According to r2SCAN, neutral V_Ga in GaO4Ru [P21/c] (Ga-rich growth conditions) has a formation energy E_f of 7.48 eV.

At the r2SCAN level, a neutral C vacancy in YRh2B2C [I4/mmm] (C-rich) shows a formation energy E_f of 0.17 eV.